Formula; Symmetry; System; Theory; Remark; Result
ZnInGaSnN4; Pm; -; vdW-DF2; -; "highest zone-center phonon frequency of the computed cell 590.9 1/cm; mixing enthalpy with respect to Pmm2 ZnGa2SnN4 and Pmm2 ZnIn2SnN4 6.435 meV/atom"
Th4Sb2AsP; P2/m, no. 10; -; r²SCAN+rVV10; -; "absorption cross section per unit volume of a small sphere in water from 400 to 700 nm 12 μm²/μm³; absorption cross section per unit volume of a small sphere in water from 700 to 1350 nm 12 μm²/μm³"
RbLiZnF6; P312; on the lattice of RbLiHgF6; DFT (r2SCAN); -; lowest ω_opt(Γ) (< 0 if imaginary) 55.17 1/cm
Zn4P6N12Se; I-43m, no. 217; (211) slab, a half layer of N termination above 2 P, from the bulk band edges; hybrid DFT (HSE06); -; surface IP 7.74 eV
orthorhombic Cu2SnTe3 (101) on trigonal Rb2PtC2 (10-10); -; -; r²SCAN+rVV10; -; "minimum distance across the interface d_min 2.70 Å; dipole-induced potential shift at the interface 2.53 eV"
Y4ScCu5; P4/mmm; -; DFT (r2SCAN); -; "CIE 1976 lightness 69; a* 2; yellowness (b*) 7; chroma C* 7"
CaNpTcO6; P-31c; -; DFT (r2SCAN); -; electron effective mass m* 9.50 m0
Na2SnGe2O6(OH)2; P-1, no. 2; -; DFT (r2SCAN); -; "nearest-neighbour bond length d(O–H) 0.97 Å; nearest-neighbour bond length d(Ge–O) 1.72 Å; nearest-neighbour bond length d(Sn–O) 2.04 Å; nearest-neighbour bond length d(Na–O) 2.31 Å"
InGaIrO6; P-31c, no. 163; -; DFT (r2SCAN); -; Weiss constant θ -461 K
Rb4FeCrO8; P2_1/m, no. 11; (010) slab; DFT (r2SCAN); -; E_surf 0.29 J m⁻²
Ir4Ge5; P-4c2, no. 116; germanium monovacancy (VGe), 8j site at (0.2, 0.34, 0.44), most favorable growth conditions for the defect; r²SCAN with HSE06 band edges; "further charges may be stable; The perfect crystal gains by a distortion that a defect or a carrier set off in another calculation, so it is probably unstable at 0 K, and these numbers are for the undistorted form"; E_form (EF at midgap) 1.16 eV
SmLuSi; I4/mmm, no. 139; -; DFT-PBEsol; -; "DOS within ~0.2 eV of EF 4.224 states/eV per atom; near-EF spin polarization 92.54 %; largest local magnetic moment (spin contribution) 5.478 μ_B"